We ran r²SCAN+rVV10 on Hg6GeTe4S4 (F-43m, no. 216) and found that its unit cell volume is 1749 Å³ and its number of formula units Z is 4. When CsZn4Sb3 (P4/mmm, no. 123) is calculated with r²SCAN+rVV10, the cell volume (Z = 1) is 217.8 Å³. We ran Stillinger-Weber (force field) on Hg4Zn2S3Te3 (P3m1, no. 156) and found that its cell volume V is 328.3 Å³, its number of formula units Z is 1 and its volume per atom is 27.36 Å³. When Ca24Ru5ReO36 (P-3, no. 147) is calculated with DFT-r2SCAN, the conventional cell volume (Z = 1) is 840.2 Å³ and the volume per atom is 12.73 Å³. When NbPt2S6 (C2/m) is calculated with r²SCAN+rVV10, the cell volume V is 361.5 Å³ and the number of formula units Z is 2. When Nb4AsP3 (C2) is calculated with DFT-PBE, the unit-cell volume is 262.3 Å³ and the number of atoms in the cell is 16. When L10 NiPt (P4/mmm, no. 123) is calculated with DFT-r2SCAN, the cell volume is 26.24 Å³ and the number of atoms in the cell is 2. We ran DFT-r2SCAN on Ca2NiCu3Ge4 (P-4m2, no. 115) and found that its unit cell volume is 170.0 Å³, its number of atoms in the cell is 10 and its volume per atom is 17.00 Å³. When Pd6Cd (R-3) is calculated with DFT-HSE06, the volume of the conventional unit cell (hexagonal axes) is 328.0 Å³, the number of atoms in the cell is 21 and the volume per atom is 15.62 Å³. We ran r²SCAN+rVV10 on Tl3Bi2InS6 (C2/m, no. 12) and found that its conventional cell volume (24 atoms) is 619.0 Å³. When W2Se3Te (P-6m2, no. 187) is calculated with rVV10, the volume of the conventional unit cell (12 atoms) is 271.2 Å³ and the volume per atom is 22.60 Å³. When GaAl5P5Sb (P3m1) is calculated with GFN1-xTB (tight binding), the conventional cell volume (Z = 1) is 266.7 Å³.